Calculated properties

1. AuGdTe2 (P-42_1m): r²SCAN+rVV10 Gd spin moment magnitude (with SOC) 6.99 Bohr magnetons
2. AgCrHfS4 (P2/m): r2SCAN meta-GGA Cr spin moment magnitude (with SOC) 2.78 Bohr magnetons